- CrNiF₆ in R-3, rhombohedral: PET-OMat-S (machine-learned potential) lowest zone-center optical phonon frequency (negative if imaginary) 117.8 cm⁻¹
- Hf2PbGeO8 in Cmmm: r2SCAN lowest zone-center optical phonon frequency (negative if imaginary) 85.57 cm⁻¹, lattice thermal conductivity (κ_xx + κ_yy + κ_zz)/3 at 300 K 14.27 W/(m·K), average lattice thermal conductivity of the isotopically pure crystal at 300 K 14.34 W/(m·K)
- HP-clinoenstatite magnesium metasilicate, -2.25% biaxial strain in the (001) plane: r2SCAN lowest zone-center optical phonon frequency (negative if imaginary) 171.2 cm⁻¹
- Cs₂RbMg₃H₉ in R-3m, rhombohedral: MACE-MPA-0 (machine-learned potential) lowest zone-center optical phonon frequency (negative if imaginary) 59.37 cm⁻¹
- Be₂HgZn₃Te₆ in P3m1, trigonal: MACE-MPA-0 (machine-learned potential) lowest zone-center optical phonon frequency (negative if imaginary) 19.71 cm⁻¹
- In5AlP4As2 in P3m1, +2.4% biaxial strain in the (0001) plane, other dimensions held: r2SCAN lowest zone-center optical phonon frequency (negative if imaginary) 34.05 cm⁻¹
- HfSb2 in P4/nmm, +2.25% shear strain between [110] and [001]: PET-OMAD-S (machine-learned potential) lowest zone-center optical phonon frequency (negative if imaginary) 67.97 cm⁻¹
- ScIn₆GaN₈ in P3m1, trigonal: PBEsol lowest zone-center optical phonon frequency (negative if imaginary) 37.56 cm⁻¹, lattice thermal conductivity (κ_xx + κ_yy + κ_zz)/3 at 300 K 43.65 W/(m·K), κ_lat ⊥ c at 300 K 53.32 W/(m·K), lattice thermal conductivity in the c direction at 300 K 24.31 W/(m·K), average lattice thermal conductivity of the isotopically pure crystal at 300 K 44.10 W/(m·K)
- NiAs-type PtSn in P63/mmc, -1.5% biaxial strain in the (0001) plane: PBEsol lowest zone-center optical phonon frequency (negative if imaginary) 84.98 cm⁻¹
- Heusler MnCo2Si in Fm-3m, +0.5% biaxial strain in the (001) plane: HSE06 lowest zone-center optical phonon frequency (negative if imaginary) 271.8 cm⁻¹
- CdLuNO in Pmma, orthorhombic, on the lattice of MgLuNO: r²SCAN+D4 lowest zone-center optical phonon frequency (negative if imaginary) 22.20 cm⁻¹
- SrCr₂C₂ in I4/mmm, tetragonal, -0.5% biaxial strain in the (001) plane: PBEsol lowest zone-center optical phonon frequency (negative if imaginary) 88.41 cm⁻¹
- YGaH6 in R-3m: r2SCAN lowest zone-center optical phonon frequency (negative if imaginary) -456.6 cm⁻¹
- Sr₄TeSI₂ in P2/m, monoclinic: HSE06 lowest zone-center optical phonon frequency (negative if imaginary) 51.00 cm⁻¹
- La₂TiNbGe₂ in P-4m2, tetragonal: HSE06 lowest zone-center optical phonon frequency (negative if imaginary) 81.91 cm⁻¹
- ScZrW4 in F-43m: PBEsol lowest zone-center optical phonon frequency (negative if imaginary) 130.5 cm⁻¹, electron-phonon coupling constant λ 0.250, electronic mean free path ℓ at 300 K 9.171 nm